Calculated properties

| Formula | Symmetry | Method | Result |
|---|---|---|---|
| orthorhombic TiCoP | Pnma | r²SCAN | maximum zone-center phonon frequency without the nonanalytic correction 436 cm⁻¹; lowest optic-mode frequency ω$_{opt}$,min 155 cm⁻¹; phonon ω$_{rms}$ 299 cm⁻¹ |
| Ru: the Ru(0001) surface with 2 O and 1 H added, structure bc2d7a | - | PBEsol | relative energy (starting structure = 0) -0.37 eV |